Simulation summary

According to r²SCAN, cubic Sc12Cu6Sn (Im-3, No. 204) has an energy above hull of 44 meV/atom, a cohesive energy of 4.19 eV/atom, a states at Fermi level of 0.88 per eV per atom, an unenhanced Sommerfeld coefficient of 39.3 mJ/(mol K²), a density of 4.50 g/cm³ and a formation energy with spin-orbit coupling of -0.250 eV/atom.
According to r²SCAN, tetragonal MgTiNb (P4/nmm, No. 129) has an energy above hull of 53 meV/atom, a cohesive energy of 4.22 eV/atom, a states at Fermi level of 0.85 per eV per atom, an unenhanced Sommerfeld coefficient of 6.00 mJ/(mol K²) and a density of 4.75 g/cm³.